Calculated properties

Calculations on YMgAu2Al2 in P-3m1 with r2SCAN yield a partial DOS of Y 4d states at EF per eV and Y atom of 0.99, a partial DOS of Au 5d states at EF per eV and Au atom of 0.098 and a partial DOS of Al 3p states at EF per eV and Al atom of 0.56.

Calculations on CaZnSi in P63/mmc with r2SCAN yield a partial DOS of Ca 3d states at EF per eV and Ca atom of 0.32, a partial DOS of Zn 3d states at EF per eV and Zn atom of 0.010 and a partial DOS of Si 3p states at EF per eV and Si atom of 0.21.

With r2SCAN, we obtain for TlNi2Se2 in I4/mmm a partial DOS of Tl 6s states at EF per eV and Tl atom of 0.052, a partial DOS of Tl 6p states at EF per eV and Tl atom of 0.10, a partial DOS of Ni 3d states at EF per eV and Ni atom of 0.66 and a partial DOS of Se 4p states at EF per eV and Se atom of 0.46.

Calculations on AgNbS3 in Cmcm with r2SCAN yield a partial DOS of Ag 4d states at EF per eV and Ag atom of 0.010, a partial DOS of Nb 4d states at EF per eV and Nb atom of 0.046 and a partial DOS of S 3p states at EF per eV and S atom of 0.016.

With r2SCAN, we obtain for W3Cr3B4 in Amm2 a partial DOS of W 5d states at EF per eV and W atom of 0.39, a partial DOS of Cr 3d states at EF per eV and Cr atom of 0.87 and a partial DOS of B 2p states at EF per eV and B atom of 0.072.

With r2SCAN, we obtain for Ba2Zr2O5 in P4/mmm a partial DOS of Ba 5d states at EF per eV and Ba atom of 0.037, a partial DOS of Zr 4d states at EF per eV and Zr atom of 0.17 and a partial DOS of O 2p states at EF per eV and O atom of 0.004.

Calculations on La3RuAg2 in P2/m with r2SCAN yield a partial DOS of La 5d states at EF per eV and La atom of 0.94, a partial DOS of La 4f states at EF per eV and La atom of 0.11, a partial DOS of Ru 4d states at EF per eV and Ru atom of 0.51 and a partial DOS of Ag 4d states at EF per eV and Ag atom of 0.061.

With r2SCAN, we obtain for PtAg5Zn6 in Immm a partial DOS of Pt 5d states at EF per eV and Pt atom of 0.22, a partial DOS of Ag 4d states at EF per eV and Ag atom of 0.036 and a partial DOS of Zn 3d states at EF per eV and Zn atom of 0.005.

Calculations on WRh3Ir2 in Pmmn with r2SCAN yield a partial DOS of W 5d states at EF per eV and W atom of 0.47, a partial DOS of Rh 4d states at EF per eV and Rh atom of 1.03 and a partial DOS of Ir 5d states at EF per eV and Ir atom of 0.87.

With r2SCAN, we obtain for SrY2Ag3 in P4/mmm a partial DOS of Sr 4d states at EF per eV and Sr atom of 0.75, a partial DOS of Y 4d states at EF per eV and Y atom of 1.06 and a partial DOS of Ag 4d states at EF per eV and Ag atom of 0.064.

Calculations on ordered La3AsSe0.5S1.5 in C2/m with r2SCAN+rVV10 yield a partial DOS of La 5d states at EF per eV and La atom of 0.59, a partial DOS of La 4f states at EF per eV and La atom of 0.13, a partial DOS of As 4s states at EF per eV and As atom of 0.001, a partial DOS of As 4p states at EF per eV and As atom of 0.088, a partial DOS of Se 4p states at EF per eV and Se atom of 0.054 and a partial DOS of S 3p states at EF per eV and S atom of 0.047.

Calculations on CoNi5Ga6 in Immm with r2SCAN yield a partial DOS of Co 3d states at EF per eV and Co atom of 0.54, a partial DOS of Ni 3d states at EF per eV and Ni atom of 0.44, a partial DOS of Ga 4s states at EF per eV and Ga atom of 0.039 and a partial DOS of Ga 4p states at EF per eV and Ga atom of 0.19.

With r2SCAN, we obtain for ZnIn2Ga2 in P4/mbm a partial DOS of Zn 3d states at EF per eV and Zn atom of 0.013, a partial DOS of In 5s states at EF per eV and In atom of 0.16, a partial DOS of In 5p states at EF per eV and In atom of 0.31, a partial DOS of Ga 4s states at EF per eV and Ga atom of 0.11 and a partial DOS of Ga 4p states at EF per eV and Ga atom of 0.34.

With r2SCAN, we obtain for Sc2Pt2Zn in P4/mbm a partial DOS of Sc 3d states at EF per eV and Sc atom of 0.96, a partial DOS of Pt 5d states at EF per eV and Pt atom of 0.16 and a partial DOS of Zn 3d states at EF per eV and Zn atom of 0.007.

Calculations on RhGaAl in I4mm with r2SCAN yield a partial DOS of Rh 4d states at EF per eV and Rh atom of 0.48, a partial DOS of Ga 4s states at EF per eV and Ga atom of 0.027, a partial DOS of Ga 4p states at EF per eV and Ga atom of 0.16 and a partial DOS of Al 3p states at EF per eV and Al atom of 0.13.

Calculations on Ca3Mg7Au4 in C2/m with r2SCAN yield a partial DOS of Ca 3d states at EF per eV and Ca atom of 0.57 and a partial DOS of Au 5d states at EF per eV and Au atom of 0.041.